r²SCAN run on BaHI3O9 [P21/c] finished: O 2p electron count per atom (filled states) = 5.0, band center ε_2p − E_VBM of occupied O states = -2.17 eV